Simulation summary

crystal  space group  theory  width of hyperbolic range [eV]  mean interband ε2 from 800 to 2500 nm
MnPt5Sn  P4/mmm  r²SCAN  0.00  36